First-principles data

compound	space group	functional	result
B4 Mn5 Sc2	Fmmm, #69	r²SCAN	plasma frequency 2.61 eV; rms Fermi velocity 2.81 ×10⁵ m/s; resistivity times mean free path 22.4 ×10⁻¹⁶ Ω m²; lowest plasma frequency 2.42 eV; highest plasma frequency 2.73 eV; resistivity times mean free path along best axis 17.7 ×10⁻¹⁶ Ω m²
Ba2 Pa1 S5 Zn1	Cmc2_1, #36	r2SCAN+rVV10	nearest neighbours (Zn–S) 2.25 Å; nearest neighbours (Pa–S) 2.66 Å; nearest neighbours (Ba–S) 3.06 Å
B4 Mg2 Rh5	Fmmm, #69	r²SCAN	volume 12.8 Å³ per atom
Ga2 Mg2 S2 Se3	P-3m1, #164	r2SCAN+rVV10	formation energy -1.14 eV per atom